DFT results

PBE gives Sc5AlN6 [C2/m] a volume of the conventional unit cell of 264.7 Å³ and a number of atoms in the cell of 24.
PBEsol predicts that ordered Cd0.5Zn0.5S [P3m1] has a unit cell volume (4 atoms) of 89.24 Å³.
PBEsol gives Ru3Sb2 [P-3m1] a volume of the unit cell of 87.63 Å³ and a number of formula units Z of 1.
PBE predicts that dihafnium sulfide [P63/mmc] has a unit cell volume of 116.8 Å³, a number of atoms in the cell of 6 and a volume per atom of 19.46 Å³.
r2SCAN gives Ti2Si [P-62m] a unit cell volume (9 atoms) of 140.9 Å³.
HSE06 gives Ba2GaO4 [I4/mmm] a cell volume of 213.4 Å³ and a number of atoms in the cell of 14.
PBE predicts that Pb4SSeTe2 [Pm] has a cell volume V of 262.2 Å³ and a number of atoms in the cell of 8.
PBEsol predicts that Sr3Sc2O5Te [P4/mmm] has a cell volume V of 186.6 Å³ and a number of formula units Z of 1.
PET-OMAD-S (machine-learned potential) gives Pb3CdSe4 [I4/mmm] a conventional cell volume (Z = 2) of 431.8 Å³ and a volume per atom of 26.98 Å³.
PBE+D3 gives Cs2Cd3Te4 [Ibam] a volume of the conventional unit cell (36 atoms) of 1360 Å³ and a volume per atom of 37.77 Å³.
r2SCAN gives LaZrZn2 [P4/mmm] a cell volume (Z = 1) of 87.68 Å³ and a volume per atom of 21.92 Å³.
PBE predicts that Li2NiAl3 [P3m1] has a volume of the conventional unit cell (6 atoms) of 83.46 Å³ and a volume per atom of 13.91 Å³.
HSE06 predicts that In2Cr3O8 [C2/m] has a unit-cell volume of 288.3 Å³ and a number of atoms in the cell of 26.
r2SCAN predicts that Ti2ReIr2CoAl2 [P-4m2] has a cell volume V (8 atoms) of 111.0 Å³.
MACE-MPA-0 (machine-learned potential) gives LaYLu2O6 [P4/mmm] a unit cell volume of 148.9 Å³ and a number of formula units Z of 1.
r2SCAN gives K2BaCd3 [P63/mmc] a unit-cell volume (12 atoms) of 463.8 Å³ and a volume per atom of 38.65 Å³.